Calculated properties

At the r²SCAN+U level, FeMn2O4 [I41/amd, tetragonal] shows a density of 4.93 g cm⁻³.
At the r2SCAN level, Cu8Ni4Sc [I4/mmm, tetragonal] shows an atomic volume of 12.1 A^3/atom.
At the r²SCAN with HSE06 band edges level, a vanadium dopant on a Ti site in pre-perovskite lead titanate [I4/m, tetragonal] shows a ZPL position for hole capture by a center of charge 0 of 2.12 eV, a dFC (hole capture, initial charge state 0) of 0.87 eV, an average vibrational quantum for hole capture by a center of charge 0 of 69 meV, a lower-bound Huang-Rhys factor for capture of a hole by the defect with charge 0 of 12.6, a classical energy barrier for hole capture by multiphonon emission at charge 0 of 0.44 eV and a PL peak position for radiative hole capture by the 0 charge state of 1.24 eV.
At the r2SCAN level, Na5H7Se4O18 [P-1, triclinic] (remark: has imaginary modes; without LO-TO splitting) shows a highest optical phonon frequency at Γ of 3631 cm⁻¹.
At the r2SCAN level, IrRh2Co [I4/mmm, tetragonal] shows a small-sphere absorption in water over the 400–700 nm range of 7.2 μm²/μm³ and a small-sphere absorption in water over the 700–1350 nm range of 1.7 μm²/μm³.
At the r2SCAN level, spinel Sc2ZnS4 shows a calculated E_gap of 0.93 eV. As measured, Sc2ZnS4 (Fd-3m) has a band gap of 2.1 eV (spinel).
According to r2SCAN, Ra2CaPtO6 [Fm-3m] has a modulus of the Pt atomic spin moment with SO coupling of 0.54 Bohr magnetons, a modulus of the O atomic spin moment with SO coupling of 0.16 Bohr magnetons and a total spin moment (SOC included) of 1.82 μB per formula unit.
At the r²SCAN with spin–orbit coupling level, TlIO3 [R3m] shows a SOC-induced valence-band spin splitting of 85 meV, a linear-in-k valence-band spin-splitting parameter of 0.44 eV Å, a conduction-band spin splitting of 56 meV and a linear spin-splitting coefficient of the conduction band of 0.71 eV Å.
At the PBEsol level, Ti6Sb2O [P-3m1, trigonal] shows a shear modulus of elasticity of 34 GPa and an E-modulus of 95 GPa.
At the MACE-MPA-0 (machine-learned potential) level, Hf3SrBaSe8 [Cm, monoclinic] shows a minimum optical phonon frequency ω_min at the Γ point (imaginary modes negative) of 41.69 cm⁻¹.
According to r²SCAN+D3(BJ), AlInSbBi [Pmm2, orthorhombic] ((010) biaxial strain, ε = -1.6%) (remark: doubtful: the gap is so narrow that the bands may be crossed or inverted) has a calculated minimum direct band gap of 0.045 eV.
At the PBEsol level, the (0001) Zn4Au3Rh2 surface [P-3m1, trigonal] (8.2-Å-thick slab) shows a calculated E_gap of 0.00 eV.
At the r2SCAN level, PbSn4Se5 [C2/m] (-1.2% biaxial strain in the (001) plane) shows an energy difference ΔE with respect to the unstrained lattice of 2.709 meV/atom and an average in-plane stress (tensile positive) of -1.283 GPa.
At the r2SCAN level, ZnBeTe2 [I-42d] (remark: signs depend on the cell's orientation) shows a SHG coefficient d14 of 25.4 pm/V.
At the rVV10 level, C2N2Te [Cmce, orthorhombic] (under 1.5 GPa pressure) shows an average electron effective mass of 0.86 m0.
At the r²SCAN+rVV10 level, the fluorite-type PrH2(110)/hexagonal GaN(11-20) interface shows a d_min (film–substrate) of 1.76 Å and an interfacial dipole energy of -2.43 eV.
At the r2SCAN level, PtRuLa4 [C2/c, monoclinic] shows an elastic stiffness constant C11 of 66.5 GPa, an elastic stiffness constant C12 of 25.2 GPa, an elastic stiffness constant C13 of 34.5 GPa, an elastic stiffness constant C22 of 29.4 GPa, an elastic stiffness constant C23 of 10.4 GPa and an elastic stiffness constant C33 of 60.9 GPa.
According to r²SCAN with spin–orbit coupling, electrons in Cu2MgRh4S8 [R-3m] (remark: The undoped crystal's own electrons and holes change the coefficient by 10 μV/K or more up to 10¹⁸ per cm³ at 300 K, up to 10¹⁹ at 600 K and up to 10²⁰ at 900 K, and the second set's often at heavier doping and lower temperature too. Those values hang on the gap, and on giving electrons and holes the same relaxation time. r2SCAN usually makes a gap too narrow. HSE06 gives these bands a gap of 0.98 eV) has a peak relaxation-time-normalized power factor at 300 K of 11 ×10¹⁰ W/(m K² s), a peak relaxation-time-normalized power factor at 600 K of 28 ×10¹⁰ W/(m K² s) and a peak relaxation-time-normalized power factor at 900 K of 42 ×10¹⁰ W/(m K² s).
According to r2SCAN, ZnCu2GeSe2S2 [Pmn21, orthorhombic] has a clamped-ion dielectric permittivity ε(∞) of 8.70, an ε_ion of 2.19, a refractive index of 2.95, a refractive index anisotropy (Δn) of 0.081, a sub-gap reflectivity R of 0.244 and an αel of 27.6 Å³ per formula unit.
At the r²SCAN+U shifted to the HSE06 gap level, CrSbP2O8 [P21/m, monoclinic] shows a refractive index n at 31° from [100] (λ = 589 nm) of 1.83, a n (E ∥ b, λ = 589 nm) of 1.91 and a n(589 nm) at 20° from c of 1.92.
According to r²SCAN+rVV10, Cu2LaSb2O4S2 [I4/mmm, tetragonal] (remark: metallic, and in good metals electrons carry most of the heat) has a B/G of 2.01, a speed of longitudinal sound waves of 4.52 km/s, a S-wave velocity VS of 2.47 km/s, a mean acoustic wave velocity of 2.76 km/s, a Debye temp. of 328 K and a lower limit of lattice thermal conductivity of 0.84 W m⁻¹ K⁻¹.
According to r²SCAN+rVV10, P63/mmc V2AlC(0001) on I4/m XeIF7(112) has a d_min (film–substrate) of 2.02 Å and an interfacial dipole energy of -1.67 eV.
At the r²SCAN+U level, the (101) VGaMgO4 surface [Imma, orthorhombic] (a half-occupied layer of O termination above Ga, from the bulk band edges) shows a surface electron affinity of 4.52 eV.
According to r2SCAN, the (311) half-Heusler PtScSb surface (a half-occupied layer of Sc termination above Pt, from the bulk band edges) has a surface electron affinity of 2.98 eV.